Computed values

With r²SCAN+rVV10 shifted to the HSE06 gap, we obtain for CaSrCs2Sb2 (No. 115) a refractive index at long wavelengths of 2.44, an electronic permittivity of 5.97, a refractive index at 589 nm of 2.89, a birefringence at long wavelengths of 0.015, a birefringence at 589 nm of 0.074 and an onset of direct absorption at 1 per μm of 2.39 eV.

Calculations on a vacant Cu site (VCu) in CuYBaTe2Se (No. 63) (at the defect's most favorable μ limit) with r²SCAN+rVV10 with HSE06 band edges yield a formation energy with Fermi level in mid gap of 0.18 eV.

With r²SCAN, we obtain for CuAl2AsSe2 (I-4m2) a quadrupole coupling size (Al) of 2.99 MHz, a highest NQR line (Al) of 0.870 MHz, a field gradient Vzz (As) of 0.88 ×10²¹ V/m², a field gradient's asymmetry (As) of 0.00, a quadrupole coupling size (As) of 6.63 MHz and a highest NQR line (As) of 3.32 MHz.

With r²SCAN, we obtain for SrPbSn2O6 (R3) (+0.8% uniaxial strain along [0001]) a static permittivity of 13.3.

Calculations on Na4Ga3Si3O12Br (P-43n) with r²SCAN yield a highest mode slope of 5.4 cm-1/GPa, a highest mode Gruneisen parameter of 0.31, a least Gruneisen parameter of modes from 50 cm-1 of -1.4 and a bulk modulus of 61 GPa.

Calculations on CdTlKGeTe4 (No. 23) with r²SCAN+rVV10 yield a volume of 31.9 Å³ per atom.

With r²SCAN, we obtain for Bi8La10O27 (No. 1) a mean Bader charge (La) of 2.17 e, a mean Bader charge (Bi) of 1.73 e and a mean Bader charge (O) of -1.32 e.

With r²SCAN, we obtain for ZnCuSc3 (No. 63) a resistivity times mean free path along worst axis of 146 ×10⁻¹⁶ Ω m².

With r²SCAN+rVV10, we obtain for the (01-12) surface of Y8SiTe4Se3 (R-3m) (ending in 2 Y over SiTe2Se) a work function of 2.99 eV.

With r²SCAN, we obtain for Ga4Sr3(100) surface (No. 71) (8.6 Å thick film) a surface energy of 0.82 J/m².

Calculations on Hf2Y2N3(10-17) surface (No. 166) with r²SCAN yield a work function of 2.86 eV.

With r²SCAN with HSE06 band edges, we obtain for crystalline Os3Hf in contact with a-Al2O3, with 7 interfacial O atoms per nm² (remark: a learned potential made the glass; doubtful) a hole barrier of 3.803 eV.

Calculations on MnOF2 (No. 14) with r²SCAN+U yield a mean Bader basin volume (Mn) of 9.4 Å³, a mean Bader basin volume (O) of 13.9 Å³ and a mean Bader basin volume (F) of 14.4 Å³.

Calculations on AlGaZnSeS2Te (No. 1) with PET-OMat-S+D3(BJ) (machine-learned potential) yield a bulk modulus of 44 GPa.

Calculations on holes in AgNbTeO6 (P-31c) with r²SCAN + spin-orbit coupling (remark: The undoped crystal's own electrons and holes change the coefficient by 10 μV/K or more up to 10¹⁸ per cm³ at 600 K and up to 10¹⁹ at 900 K, and the second set's often at heavier doping and lower temperature too. Those values, of which some even have their sign reversed, hang on the gap, and on giving electrons and holes the same relaxation time. r2SCAN usually makes a gap too narrow. HSE06 gives these bands a gap of 1.99 eV) yield a Seebeck coefficient at 900 K (doping 1e+18 per cm³) of -329 μV/K, a Seebeck coefficient at 900 K (doping 1e+19 per cm³) of 279 μV/K, a Seebeck coefficient at 900 K (doping 1e+20 per cm³) of 412 μV/K and a Seebeck coefficient at 900 K (doping 1e+21 per cm³) of 220 μV/K.

Calculations on NpAcK2O6 (No. 14) with r²SCAN shifted to the HSE06 gap + spin-orbit coupling yield a refractive index at long wavelengths of 1.97, an electronic permittivity of 3.86, a refractive index at 589 nm of 2.03, a birefringence at long wavelengths of 0.003, a birefringence at 589 nm of 0.002 and an onset of direct absorption at 1 per μm of 2.96 eV.

Calculations on Ni4ZnGaN2 (P-6m2) with PET-OMat-S (machine-learned potential) yield a bulk modulus of 151 GPa.

Calculations on Ba2SiS4 (P21/c) with r²SCAN+rVV10 yield an energy above hull of 29 meV/atom, a cohesive energy of 4.97 eV/atom and a density of 3.85 g/cm³. In experiments on Ba2SiS4 (orthorhombic, Pnma), the density is 3.93 g/cm³ (X-ray density).

With r²SCAN, we obtain for GaPtCuO4 (No. 74) a mean electron mass of 0.66 electron masses.

Calculations on IrPm6O12 (No. 148) with r²SCAN shifted to the HSE06 gap (remark: 4f levels left out) yield a computed onset above band gap of 0.09 eV, an onset of direct absorption at 10 per μm of 2.36 eV, a direct absorption at 589 nm of 0.00 per μm and an efficiency of an ideal solar cell 0.5 μm thick by direct absorption of 17.5 %.

With r²SCAN+rVV10, we obtain for a NbSe2(0001)/ZrCl2(0001) junction (remark: this method failed a lab check: work of separation) a work of separation of 0.374 J/m².

Calculations on NiCo5Fe2 (No. 139) with PET-OMat-S (machine-learned potential) yield an energy of formation of -0.01 eV per atom.

With r²SCAN+U+rVV10, we obtain for Mn2Rb3Br7 (No. 139) a nearest neighbours (Mn–Br) of 2.63 Å and a nearest neighbours (Rb–Br) of 3.38 Å.

With r²SCAN+rVV10, we obtain for AlGaCdSe3S (No. 1) a hole mass (at 10° from [011]) of 0.52 m_e, a hole mass (at 20° from [110]) of 1.4 m_e and a hole mass (at 11° from [1−11]) of 5.5 m_e.